PdSe2 (Pa-3) by r2SCAN meta-GGA => density of states within about 0.4 eV of the Fermi level 0.542 states/eV per atom
CuInHfS₄ (Imma, #74), point defect v_{S}, site multiplicity 8, Wyckoff letter i, coordinates 0.25, 0.25, 0.01 by DD-RSH-CAM (remark: further charges may be stable) => transition level above valence band (+2/0) 1.41 eV, transition level below conduction band (+2/0) 0.24 eV
Cmcm NiB (110)/I4̄2m Zr₃GeO₈ (103) stack by r2SCAN+rVV10 (remark: this method failed a lab check: work of separation) => work of separation 1.81 J/m²
Na5Pr4Ge4O16F (I-4) by r2SCAN meta-GGA => shear modulus 38 GPa, Young's modulus 99 GPa
U₃Pt₃Sn₄ (I4̄3d, #220), point defect Cd_{Sn}, 1 out of 16 by DFT (PBEsol) (remark: not the ground state) => lattice constant a 9.568 Å, mean distance from the doped site to its 3 nearest neighbours 2.741 Å, change in volume per atom 0.396 %
MgCoO₃ (P1̄, #2) by r2SCAN+U => energy above hull 97 meV/atom, density 4.65 g/cm³
Ca2GeS4 (Pnma), at 300 K by r2SCAN+rVV10 => lattice thermal conductivity 3.7 W/(m K), isotopically pure lattice thermal conductivity 3.8 W/(m K), lattice thermal conductivity in 100 nm grains 2.5 W/(m K), lattice thermal diffusivity 2.5 mm²/s, isochoric heat capacity 1.49 MJ/(m³ K), heat capacity weighted anharmonic linewidth percent of frequency 1.6
Cr₂Pd₆Au (Fmmm, #69) by r2SCAN meta-GGA => states at the Fermi level 0.92 per eV per atom